Simulation summary

MgZnSSe (Pmm2)
functional: PW91
volume of the unit cell (4 atoms): 95.67 Å³